DFT results

IrLa₂NiSi₂ [#44] by r²SCAN+rVV10 -> volume of the conventional unit cell (12 atoms) 250.6 Å³